Simulation summary

Al [Fm-3m]
functional: PET-OMAD-S (machine-learned potential)
unit-cell volume: 64.73 Å³
number of atoms in the cell: 4

UPt₂Si₂ [I4/mmm]
functional: PET-OMat-S (machine-learned potential)
unit-cell volume: 170.0 Å³
number of formula units Z: 2

MgGa₂SnO₆ [Pna2₁]
functional: DFT (r2SCAN)
unit-cell volume (Z = 4): 437.2 Å³

Sc₂Pd₆B [R-3m]
functional: DFT (r2SCAN)
unit-cell volume (hexagonal axes): 404.5 Å³
number of atoms in the cell: 27